Calculated properties

* CuSiAsS (R3m), (01-15) surface: r2SCAN+rVV10 (remark: may be polar) E_surf 0.95 J/m^2